At the r²SCAN level, a neutral Pd self-interstitial in Sr-Ca-Ir-Pd compound Sr2Ca6IrPd [Fm-3m] (30 atoms per supercell) shows a N(E) within ~0.4 eV of E_F of 0.652 states/eV per atom. According to PBEsol, the Zr-Ti-Ta-Co compound ZrTiTa2Co2 [Cmmm] (superlattice with 1/1 periodicity) has a N(E) within ~0.4 eV of E_F of 1.094 states/eV per atom. At the HSE06 level, hafnium zirconium molybdenum silicide (HfZr3Mo2Si4) [Cm] shows a N(E) within ~0.4 eV of E_F of 0.275 states/eV per atom. At the PBEsol level, Ga at the Fe position (site 1 of 6) in Fe-Co compound Fe11Co [P-6m2] (dopant: Ga, 9.09%) shows a N(E) within ~0.4 eV of E_F of 1.311 states/eV per atom, an electron spin polarization in an energy window around E_F of 1.37 % and a largest local spin magnetic moment μ_spin of 0.840 μ_B. According to r2SCAN+D3(BJ)-ATM, a neutral O vacancy (next to 4 Sc) in YSc2O4 [Cmcm] (42-atom cell) has a N(E) within ~0.4 eV of E_F of 0.215 states/eV per atom. According to HSE06, MgAu2Zn [Immm] has a N(E) within ~0.4 eV of E_F of 0.210 states/eV per atom. At the HSE12s level, the Ta-W-Mo compound Ta2WMo [P4/mmm] shows a N(E) within ~0.4 eV of E_F of 0.690 states/eV per atom. At the r²SCAN level, a neutral Zr monovacancy in Sc-Zr-Pd-Ga compound ScZrPd4Ga2 [P-6m2] (32 atoms per supercell) shows a N(E) within ~0.4 eV of E_F of 0.539 states/eV per atom.